crystal & symmetry & method & result \\
\hline
Ti5TaOs4 & R-3m & r²SCAN & cell volume V (hexagonal axes, Z = 3) 451.8 Å³ \\
chalcopyrite AgGaSe2 & I-42d & r²SCAN & unit cell volume 397.9 Å³; number of atoms in the cell 16 \\